- Ag2SeO4 in Fddd, O 1s core level: HSE06 binding energy from the valence band top 528.65 eV
- Zr2PtGe2 in P4/mbm: r2SCAN field gradient Vzz (Zr) -4.29 ×10²¹ V/m², quadrupole coupling size (Zr) 18.3 MHz, highest NQR line (Zr) 5.45 MHz, field gradient Vzz (Ge) -7.87 ×10²¹ V/m², field gradient's asymmetry (Ge) 0.57